{"formula": "(010) C₉H₇NaO₇ surface", "sg": "P-1", "case": "terminated by H over O, from the bulk band edges", "xc": "r2SCAN+rVV10", "surface electron affinity [eV]": 2.57}
{"formula": "Ca3LaRh2", "sg": "C2/m", "xc": "r²SCAN", "electrons per atom (filled shells, La 5d)": 2.3, "band centre from the Fermi level (filled shells, La 5d) [eV]": -2.07, "electrons per atom (filled shells, La 4f)": 0.2, "band centre from the Fermi level (filled shells, La 4f) [eV]": -1.71, "electrons per atom (filled shells, Rh 4d)": 8.7, "band centre from the Fermi level (filled shells, Rh 4d) [eV]": -1.99}
{"formula": "K6SbO5Br", "sg": "F-43m", "case": "121Sb Mössbauer spectrum", "xc": "r2SCAN+rVV10", "isomer shift against InSb (Sb) [mm/s]": 6.31, "quadrupole coupling (Sb) [mm/s]": 0.00}
{"formula": "YMnRuC2", "sg": "I-4m2", "xc": "r²SCAN", "states at the Fermi level per eV per atom of its element (Y 4d)": 0.49, "states at the Fermi level per eV per atom of its element (Mn 3d)": 0.58, "states at the Fermi level per eV per atom of its element (Ru 4d)": 0.41, "states at the Fermi level per eV per atom of its element (C 2p)": 0.20}